* CoFe3 (space group #221): MACE-MPA-0 (machine-learned potential) unit-cell volume 47.06 Å³, number of atoms in the cell 4
* AsBa2Cl (space group #166): r²SCAN+rVV10 volume of the conventional unit cell (hexagonal axes) 430.6 Å³, number of atoms in the cell 12, volume per atom 35.88 Å³
* RbTe (space group #55): r2SCAN unit-cell volume 322.7 Å³, number of atoms in the cell 8, volume per atom 40.33 Å³
* Fe8Si (space group I4/mmm): r2SCAN conventional cell volume (18 atoms) 211.1 Å³
* B7Cr3FO13 (space group #219): r²SCAN+U unit-cell volume (Z = 8) 1761 Å³
* rhombohedral aluminium carbide: LDA unit cell volume (hexagonal axes, 21 atoms) 232.1 Å³
* Al5Sn (space group Cmmm): SG4 unit cell volume 215.2 Å³, number of formula units Z 2
* LiRu3Y4 (space group #123): r2SCAN unit cell volume 162.3 Å³, number of atoms in the cell 8
* La5Si3 (space group #140): BEEF-vdW conventional cell volume (32 atoms) 895.7 Å³, volume per atom 27.99 Å³
* NpS2 (space group #129): PBEsol cell volume (6 atoms) 110.2 Å³
* AsCd3I3 (space group #38): r²SCAN+rVV10 unit cell volume 515.8 Å³, number of formula units Z 2
* AuCoLa2 (space group #38): r2SCAN unit-cell volume 199.4 Å³, number of atoms in the cell 8
* BiSbSe2I2 (space group Pmn21): PET-OMat-S+D3(BJ) (machine-learned potential) unit cell volume 375.3 Å³, number of atoms in the cell 12
* BrF2I3Rb2 (space group #25): HSE06 volume of the conventional unit cell 282.3 Å³, number of atoms in the cell 8
* NaEr(PO4)F (space group C2/m): r2SCAN volume of the conventional unit cell 374.7 Å³, number of formula units Z 4
* C4HfNbTa2V2 (space group #6): MACE-MPA-0 (machine-learned potential) conventional cell volume 122.9 Å³, number of atoms in the cell 10, volume per atom 12.29 Å³
* Ag2S3SeSiSr (space group #1): MACE-MPA-0+D3(BJ) (machine-learned potential) cell volume V 172.6 Å³, number of atoms in the cell 8
* AlC2Nb4Zn (space group #187): r2SCAN volume of the unit cell (Z = 1) 116.7 Å³
* Sr4Au4BiSb (space group P4/m): PBEsol unit-cell volume (Z = 1) 271.8 Å³, volume per atom 27.18 Å³
* Ag2AlInSc4 (space group #166): r2SCAN unit cell volume (hexagonal axes, 24 atoms) 494.9 Å³
* La3Ge (space group I4/mmm): BEEF-vdW unit-cell volume (Z = 2) 239.2 Å³, volume per atom 29.90 Å³
* Ag5Ge (space group Amm2): HSE12 unit cell volume (Z = 2) 211.3 Å³
* AuMn (space group #123): r2SCAN unit cell volume 32.90 Å³, number of atoms in the cell 2, volume per atom 16.45 Å³
* Zr3Co2Cu3 (space group P-62m): PBEsol volume of the unit cell 121.7 Å³, number of formula units Z 1
* Sc4PtSnO (space group Cmcm): r2SCAN unit cell volume (28 atoms) 533.4 Å³
* AlSb (aluminum antimonide) (space group #8): PBEsol volume of the unit cell 292.2 Å³, number of formula units Z 6
* Cs2ZnCl2Br2 (space group I4/mmm): WC unit-cell volume (14 atoms) 454.8 Å³
* PdSi2Zr (space group #166): HSE06 volume of the unit cell (hexagonal axes, Z = 3) 193.2 Å³
* ScOBr (space group P4/nmm): r²SCAN+D4 unit cell volume (Z = 2) 109.0 Å³, volume per atom 18.16 Å³
* Bi2Cs5PSn (space group #14): r²SCAN+rVV10 volume of the conventional unit cell 1583 Å³, number of formula units Z 4
* MoO7SbY (space group #2): r²SCAN+rVV10 cell volume V (Z = 4) 479.2 Å³, volume per atom 11.98 Å³
* LuAlO3 (LuAP) (space group #140): vdW-DF-cx unit-cell volume (Z = 4) 198.7 Å³